Formula & Space group & Functional & Result \\
\hline
S2 Se2 Ta1 W1 & P-6m2, #187 & PBE+D3(BJ) & volume of the conventional unit cell (Z = 1) 115.8 Å³ \\
In1 Rh2 Ta2 & I4/mmm, #139 & r²SCAN+D3(BJ)-ATM & volume of the conventional unit cell (Z = 2) 167.4 Å³; volume per atom 16.74 Å³ \\
K1 O6 Sb2 Ta1 & Pa-3, #205 & r²SCAN+U & volume of the conventional unit cell (40 atoms) 678.8 Å³ \\
tetragonal Na3PS4 & P-421c & r²SCAN+D4 & volume of the conventional unit cell (16 atoms) 334.7 Å³; volume per atom 20.92 Å³ \\
Hf2 O10 Zr3 & R-3m, #166 & SevenNet-l3i5 (machine-learned potential) & volume of the conventional unit cell (hexagonal axes) 503.4 Å³; number of formula units Z 3 \\
Pb2NiN2 & Fmmm & HSE06 & volume of the conventional unit cell 362.9 Å³; number of atoms in the cell 20 \\
Mn2Fe2PdNi3 & Pmmm & MACE-MPA-0 (machine-learned potential) & volume of the conventional unit cell (8 atoms) 99.00 Å³; volume per atom 12.38 Å³ \\
S1 Se1 W1 & P3m1, #156 & PBE+D3(BJ) & volume of the conventional unit cell (12 atoms) 223.2 Å³; volume per atom 18.60 Å³ \\
Al1 In1 Pt1 & F-43m, #216 & r²SCAN & volume of the conventional unit cell (12 atoms) 235.9 Å³ \\
Ge1 Hf1 O8 Ti1 Zr1 & P2, #3 & MACE-MPA-0 (machine-learned potential) & volume of the conventional unit cell (12 atoms) 154.9 Å³; volume per atom 12.91 Å³ \\
cubic HgTe & F-43m, #216 & vdW-DF-cx & volume of the conventional unit cell 280.2 Å³; number of formula units Z 4; volume per atom 35.03 Å³ \\
Zn4Se2STe & I-42m & PBEsol & volume of the conventional unit cell 365.6 Å³; number of formula units Z 2 \\